First-principles data

[r²SCAN+U] Mn4OF6 (P42/nmc): unit cell volume = 264.9 Å³, number of formula units Z = 2
[MACE-MPA-0 (machine-learned potential)] CoNiCuAl (F-43m) (remark: not the ground state): unit cell volume (16 atoms) = 185.9 Å³
[PET-OMat-S (machine-learned potential)] BaAuZn2Ga (I4mm): conventional cell volume = 231.1 Å³, number of formula units Z = 2, volume per atom = 23.11 Å³
[GFN1-xTB (tight binding)] SnSiGe2 (Cm): unit cell volume = 608.5 Å³, number of formula units Z = 6, volume per atom = 25.36 Å³
[r2SCAN meta-GGA] Ti28N33 (Fmmm): cell volume V (Z = 4) = 2445 Å³
[r²SCAN+rVV10] AuIn3Sb2Te2 (P-4m2): cell volume V (8 atoms) = 270.1 Å³
[DFT-LDA] WAs2 (I4/mmm): cell volume (6 atoms) = 104.3 Å³
[r2SCAN meta-GGA] Au2AgIn (I4/mmm): unit cell volume = 147.3 Å³, number of formula units Z = 2
[r2SCAN meta-GGA] TmTaB4 (Pbam): unit cell volume = 256.6 Å³, number of atoms in the cell = 24, volume per atom = 10.69 Å³
[AM05] YGaAs2 (P-4m2): unit cell volume (Z = 1) = 112.6 Å³
[r2SCAN meta-GGA] rubidium ozonide (P21): unit cell volume (8 atoms) = 140.7 Å³
[EAM (force field)] Ti3Al2 (R-3m): conventional cell volume (hexagonal axes) = 269.1 Å³, number of formula units Z = 3
[HSE06 hybrid DFT] TlAgHgI4 (I-4): unit-cell volume = 680.8 Å³, number of atoms in the cell = 14
[DFT-LDA] Al2NP (P-6m2): volume of the unit cell (4 atoms) = 63.14 Å³
[PET-OMat-S (machine-learned potential)] rutile ruthenium(IV) oxide: unit cell volume = 63.69 Å³, number of formula units Z = 2, volume per atom = 10.62 Å³
[DFT-LDA] TaIrNiZn (I-4m2): unit cell volume (8 atoms) = 107.7 Å³
[MACE-MPA-0 (machine-learned potential)] LaTi2B2 (I4/mmm): volume of the unit cell = 169.2 Å³, number of atoms in the cell = 10, volume per atom = 16.92 Å³
[GGA-PBEsol] B2SiGe3P2 (C2): unit-cell volume = 259.9 Å³, number of formula units Z = 2
[GGA-PBE] SnZnO2 (P3m1): unit cell volume = 63.39 Å³, number of formula units Z = 1
[DFT-LDA] Bi4Sb2Se3 (P-3m1): conventional cell volume (9 atoms) = 258.4 Å³
[rVV10] Ga2AlAs3 (P3m1): unit cell volume (6 atoms) = 144.6 Å³
[GGA-PBE] A-site-ordered perovskite CaCu3Mn4O12: volume of the conventional unit cell = 380.0 Å³, number of formula units Z = 2
[r2SCAN meta-GGA] TiPN3 (C2/c): unit cell volume = 393.2 Å³, number of formula units Z = 8, volume per atom = 9.830 Å³
[r2SCAN meta-GGA] K4(O2)6Br (Im-3): unit cell volume = 591.9 Å³, number of formula units Z = 2, volume per atom = 17.41 Å³